According to WC, monoclinic HfNbMo2Co4Si4 (Pm, no. 6) (remark: doubtful: it includes the strain energy of another functional's geometry) has an energy relative to the composition-weighted average of NbMoCo2Si2 and HfMoCo2Si2 in their Pmn21 forms of -0.867 meV atom⁻¹.